DFT results

Within r²SCAN+U and HSE06, rhombohedral YBiNi2O6 (R3) is found to have an electronic permittivity of 4.85, an ionic permittivity of 7.60, a refractive index of 2.20, a birefringence of 0.081, a reflectance below the gap of 0.141 and an electronic polarisability of 16.1 Å³ per formula unit. In the lab, Sr2SiO4 (Pnma) shows a refractive index of 1.732 (orthorhombic, at 589 nm, middle principal value). orthorhombic distrontium silicate was studied in r2SCAN (remark: has imaginary modes), where its electronic permittivity equals 3.10, its refractive index equals 1.76, its birefringence equals 0.038, its reflectance below the gap equals 0.076, its electronic polarisability equals 9.56 Å³ per formula unit and its highest polar longitudinal frequency equals 1033 cm-1. tetragonal Ba3In2O5Te (P4/mmm) was studied in HSE06, where its electronic permittivity equals 4.85, its refractive index equals 2.20, its birefringence equals 0.006, its reflectance below the gap equals 0.141 and its electronic polarisability equals 29.2 Å³ per formula unit. tetragonal Ho2Be2SiO7 (P-42_1m) was studied in HSE06, where its electronic permittivity equals 3.29, its refractive index equals 1.81, its birefringence equals 0.035, its reflectance below the gap equals 0.083 and its electronic polarisability equals 12.8 Å³ per formula unit. Within HSE06, monoclinic sodium yttrium diphosphate (P2_1) is found to have an electronic permittivity of 2.45, a refractive index of 1.56, a birefringence of 0.020, a reflectance below the gap of 0.048 and an electronic polarisability of 11.9 Å³ per formula unit. Within r2SCAN, kesterite Ag2ZnGeS4 (I-4) is found to have an electronic permittivity of 6.48, an ionic permittivity of 2.73, a refractive index of 2.55, a birefringence of 0.055, a reflectance below the gap of 0.190 and an electronic polarisability of 26.5 Å³ per formula unit. Within HSE06, triclinic CrNbF6 (P-1) is found to have an electronic permittivity of 2.44, a refractive index of 1.56, a birefringence of 0.069, a reflectance below the gap of 0.048 and an electronic polarisability of 8.95 Å³ per formula unit. Sr5As3H (P63/mcm) was studied in r²SCAN and r²SCAN+rVV10, where its electronic permittivity equals 7.79, its ionic permittivity equals 18.7, its refractive index equals 2.79, its birefringence equals 0.098, its reflectance below the gap equals 0.223 and its electronic polarisability equals 40.3 Å³ per formula unit.